According to G0W0 from r²SCAN (with r²SCAN's spin-orbit coupling added), Ga3MgSb8O16N [P2, No. 3] has a theoretical direct bandgap Eg,dir (G0W0 with SOC) of 2.33 eV and a theoretical minimum direct gap minus fundamental gap from G0W0 with spin-orbit coupling of 0.02 eV. At the G0W0 from r²SCAN (with r²SCAN's spin-orbit coupling added) level, HfSc2O5 [Cmcm, No. 63] shows a theoretical direct bandgap Eg,dir (G0W0 with SOC) of 7.43 eV and a theoretical minimum direct gap minus fundamental gap from G0W0 with spin-orbit coupling of 0.07 eV.